{"formula": "TlNiGaO4", "sg": "Imma, #74", "xc": "r2SCAN+U", "unsigned on-site spin magnetic moment (Ni, w/ SOC) [μB]": 1.70}
{"formula": "NaBa4Pu3O12", "sg": "C2/m, #12", "xc": "r2SCAN+U", "unsigned on-site spin magnetic moment (Pu, w/ SOC) [μB]": 2.50, "net spin moment with SOC [μB per formula unit]": 2.87}
{"formula": "CaGdCuTe3", "sg": "Cmcm", "xc": "r2SCAN+rVV10", "unsigned on-site spin magnetic moment (Gd, w/ SOC) [μB]": 7.00}
{"formula": "FeIr5Al4", "sg": "P4/mmm, #123", "xc": "r2SCAN meta-GGA", "unsigned on-site spin magnetic moment (Fe, w/ SOC) [μB]": 3.38, "net spin moment with SOC [μB per formula unit]": 4.28}